Computed values

## CsCoO2 (Cmce)
r2SCAN+U results
density: 4.80 g/cm³
energy above competing phases: -23 meV/atom

## InPF6 (R-3)
DFT-HSE06 results
density: 3.459 g/cm³
mean distance to the nearest neighbour: 1.796 Å
lattice constant a: 7.524 Å
lattice constant c: 7.630 Å
mean distance from the P site to its 6 nearest neighbours: 1.615 Å

## Si3N4 (P-43m)
DFT-r2SCAN results
density: 3.38 g/cm³
cohesive energy: 5.76 eV/atom
observed: Si3N4 (P63/m): density = 3.2 g/cm³ (ceramic, hot-pressed, >95% Si3N4); Si3N4 (hexagonal): cohesive energy = 5.93 eV per atom (atomization energy from thermochemical data at 298 K)

## amorphous Si18.7B7.3P7.3O66.7
r2SCAN+rVV10 results
remark: a learned potential made the glass
density: 2.202 g/cm³
Young's modulus: 51.171 GPa
mean coordination of the cations: 3.832
mean bond length: 1.558 Å
formation energy: -2.701 eV/atom

## defect chalcopyrite HgGa2Se4 (I-4)
DFT-r2SCAN results
density: 5.95 g/cm³
energy above competing phases: -31 meV/atom
cohesive energy: 2.93 eV/atom
observed: density = 6.18 g/cm³ (defect chalcopyrite)

## KNbO3 (P4mm)
r2SCAN+rVV10 results
density: 4.66 g/cm³
energy above competing phases: -89 meV/atom
cohesive energy: 6.08 eV/atom
observed: KNbO3 (distorted perovskite, Amm2): density = 4.62 g/cm³

## Hf2CS MAX phase
DFT-r2SCAN results
density: 11.22 g/cm³
energy above competing phases: -46 meV/atom
cohesive energy: 7.36 eV/atom
states at Fermi level: 0.14 per eV per atom

## Hg3IrBr9 (P-3)
r2SCAN+rVV10 results
density: 6.61 g/cm³
energy above competing phases: 16 meV/atom
cohesive energy: 2.26 eV/atom

## MgAlBO4 (Pnma)
DFT-r2SCAN results
density: 3.46 g/cm³
energy above competing phases: -12 meV/atom
cohesive energy: 6.29 eV/atom
observed: density = 3.42 g/cm³ (sinhalite, specific gravity of mineral)

## InWO3 (Pmc21)
DFT-r2SCAN results
density: 7.14 g/cm³
energy above competing phases: 47 meV/atom
cohesive energy: 5.62 eV/atom
states at Fermi level: 0.22 per eV per atom

## amorphous Ge2Se3
r2SCAN+rVV10 results
remark: a learned potential made the glass
density: 4.453 g/cm³
Young's modulus: 22.164 GPa
mean coordination: 2.757
mean bond length: 2.407 Å
formation energy: -0.180 eV/atom

## MgCu2Ag (P3)
DFT-r2SCAN results
density: 7.23 g/cm³
energy above competing phases: 16 meV/atom
cohesive energy: 3.18 eV/atom
states at Fermi level: 0.33 per eV per atom